Formula & Space group & Method & Result \\
\hline
copper indium telluride (CuIn$_{5}$Te$_{8}$) & P$\bar{4}$2m, tetragonal & r2SCAN+rVV10 & gap slope with pressure 62.9 meV/GPa; calculated gap slope with log volume -1.95 eV; calculated least direct gap slope with log volume -1.95 eV; hydrostatic bulk modulus 31.0 GPa \\
Yb4Mg3H14 & P-62m & r²SCAN & gap slope with pressure -16.9 meV/GPa; calculated gap slope with log volume 0.97 eV; calculated least direct gap slope with log volume 0.95 eV; hydrostatic bulk modulus 57.2 GPa \\
Cs$_{2}$S$_{2}$SeSn & C2/m, monoclinic & r2SCAN+rVV10 & gap slope with pressure 70.0 meV/GPa; calculated gap slope with log volume -1.12 eV; calculated least direct gap slope with log volume -0.54 eV; hydrostatic bulk modulus 15.9 GPa \\
magnesium manganese indium sulfide (MgMnIn$_{4}$S$_{8}$) & R3m, rhombohedral & r²SCAN & gap slope with pressure 38.2 meV/GPa; calculated gap slope with log volume -2.78 eV; calculated least direct gap slope with log volume -2.78 eV; log moment slope with log volume 0.06; hydrostatic bulk modulus 73.0 GPa \\